Calculated properties

At the DFT-r2SCAN level, Sr3C6F5 in P-6m2 shows a unit cell volume (Z = 1) of 170.0 Å³. At the SevenNet-l3i5+D3(BJ) (machine-learned potential) level, tetragonal ScLuIn$_2$O$_6$ in #121 shows a volume of the unit cell of 256.4 Å³ and a number of formula units Z of 2.